## orthorhombic TiTl2O3 (Pnma, no. 62), (100) face, terminated by O over TlO
r2SCAN results
O surface-atom displacement along the outward normal, referenced to the slab center: -0.12 Å

## KErTe2 (R-3m), (10-11) surface, ending in half a plane of K over Te
r2SCAN+rVV10 results
K surface-atom displacement along the outward normal, referenced to the slab center: 0.06 Å

## CaRu2Ge2 (I4/mmm), (101) surface, ending in half a plane of Ca over Ru
r2SCAN results
Ca surface-atom displacement along the outward normal, referenced to the slab center: -0.33 Å

## cubic Rb2S, (110) face, terminated by a half-occupied layer of Rb2S over Rb2S
r2SCAN+rVV10 results
S surface-atom displacement along the outward normal, referenced to the slab center: -0.22 Å
Rb surface-atom displacement along the outward normal, referenced to the slab center: -0.02 Å

## monoclinic FeB4O7 (P21/m, no. 11), (100) face, terminated by BO over 3 O
r2SCAN+U results
O surface-atom displacement along the outward normal, referenced to the slab center: -0.04 Å
B surface-atom displacement along the outward normal, referenced to the slab center: -0.35 Å

## trigonal Al2CaGe2 (P-3m1, no. 164), (0001) face, terminated by Al over Ge
r2SCAN results
Al surface-atom displacement along the outward normal, referenced to the slab center: -0.19 Å

## trigonal Al2ErGe2 (P-3m1, no. 164), (0001) face, terminated by Al over Ge
r2SCAN results
Al surface-atom displacement along the outward normal, referenced to the slab center: -0.11 Å

## orthorhombic SrSi2O5 (Cmce, no. 64), (001) face, terminated by Sr over 2 O
r2SCAN results
Sr surface-atom displacement along the outward normal, referenced to the slab center: -0.19 Å

## monoclinic Ir2La6Te3Se (C2/m, no. 12), (20-1) face, terminated by a half-occupied layer of Te over Te and 3 La
r2SCAN+rVV10 results
Te surface-atom displacement along the outward normal, referenced to the slab center: -0.03 Å

## β-InSe (P63/mmc), (0001) surface, ending in Se over In
r2SCAN+rVV10 results
Se surface-atom displacement along the outward normal, referenced to the slab center: 0.00 Å

## cubic SnVFe2 (Fm-3m, no. 225), (111) face, terminated by a half-occupied layer of Sn over Fe
r2SCAN results
Sn surface-atom displacement along the outward normal, referenced to the slab center: -0.04 Å

## hexagonal AgEuP (P63/mmc, no. 194), (0001) face, terminated by a half-occupied layer of Eu over AgP
r2SCAN results
Eu surface-atom displacement along the outward normal, referenced to the slab center: -0.31 Å

## monoclinic WCaF5 (C2/c, no. 15), (10-2) face, terminated by F over CaWF3
r2SCAN+U results
F surface-atom displacement along the outward normal, referenced to the slab center: -0.21 Å

## rhombohedral Mg2BaLi2Si2 (R-3m, no. 166), (0001) face, terminated by a half-occupied layer of Ba over Si
r2SCAN results
Ba surface-atom displacement along the outward normal, referenced to the slab center: -0.35 Å

## monoclinic TaFeTe3 (P21/m, no. 11), (20-1) face, terminated by Te over Ta, Te and Fe
r2SCAN+rVV10 results
Te surface-atom displacement along the outward normal, referenced to the slab center: -0.14 Å

## orthorhombic Pd2Nb (Immm, no. 71), (011) face, terminated by Pd over Nb
r2SCAN results
Pd surface-atom displacement along the outward normal, referenced to the slab center: -0.04 Å

## triclinic W3MgK4O12 (P-1, no. 2), (010) face, terminated by O over K
r2SCAN results
O surface-atom displacement along the outward normal, referenced to the slab center: 0.02 Å

## Ag2ZnSiS4 (Pc), (010) surface, ending in S over AgZnS
r2SCAN results
S surface-atom displacement along the outward normal, referenced to the slab center: 0.18 Å

## TiNb5Ir2 (P-4m2), (001) surface, ending in half a plane of Ti over Nb2Ir
r2SCAN results
Ti surface-atom displacement along the outward normal, referenced to the slab center: -0.15 Å

## orthorhombic BaSbO2Cl (Cmcm, no. 63), (110) face, terminated by Ba over Cl
r2SCAN results
Ba surface-atom displacement along the outward normal, referenced to the slab center: -0.31 Å

## orthorhombic AlPt2 (Pnma, no. 62), (210) face, terminated by PtAl over Pt
r2SCAN results
Al surface-atom displacement along the outward normal, referenced to the slab center: -0.06 Å
Pt surface-atom displacement along the outward normal, referenced to the slab center: -0.11 Å

## Bi2ZnF12 (P-1), (001) surface, ending in F over F and F
r2SCAN+rVV10 results
F surface-atom displacement along the outward normal, referenced to the slab center: 0.02 Å

## monoclinic Sc3SiSe2 (C2/c, no. 15), (110) face, terminated by a half-occupied layer of Sc over Se
r2SCAN results
Sc surface-atom displacement along the outward normal, referenced to the slab center: -0.42 Å

## Al4Sb3As (P-43m), (210) surface, ending in half a plane of SbAs over Al
r2SCAN+rVV10 results
Sb surface-atom displacement along the outward normal, referenced to the slab center: 0.07 Å
As surface-atom displacement along the outward normal, referenced to the slab center: -0.12 Å